Calculated properties

Hf3GeO8 (I-42m)
functional: DFT (r2SCAN)
volume per atom: 10.8 A^3/atom

triclinic MgMn4Si8O22 (P-1)
functional: r2SCAN+U
volume per atom: 11.8 A^3/atom

monoclinic K2LiScI5Br (Cm)
functional: DFT (r2SCAN)
volume per atom: 36.8 A^3/atom

triclinic GeTa2Te6 (P-1)
functional: r2SCAN+rVV10
volume per atom: 29.1 A^3/atom

tetragonal K2CaTa2O7 (I4/mmm)
functional: DFT (r2SCAN)
volume per atom: 14.1 A^3/atom

hexagonal BaPd3Au2 (P6/mmm)
functional: DFT (r2SCAN)
volume per atom: 20.5 A^3/atom

rhombohedral Li2MgB4H (R-3m)
functional: DFT (r2SCAN)
volume per atom: 9.3 A^3/atom

Zr4Pt (I4/mmm)
functional: DFT (r2SCAN)
volume per atom: 21.3 A^3/atom